We ran r2SCAN meta-GGA on Mg2NF (I41/amd) and found that its cell volume (Z = 4) is 175.0 Å³.
We ran r2SCAN+rVV10 on Li$_{2}$In$_{2}$Te$_{3}$Se (C2) and found that its unit-cell volume is 493.4 Å³, its number of atoms in the cell is 16 and its volume per atom is 30.84 Å³.
We ran PET-OMat-S (machine-learned potential) on V2TaCrC4 (C2/m) and found that its cell volume (Z = 2) is 153.1 Å³.
We ran r2SCAN meta-GGA on SrZrO$_{2}$ (R3m) and found that its unit cell volume (hexagonal axes, Z = 3) is 229.8 Å³.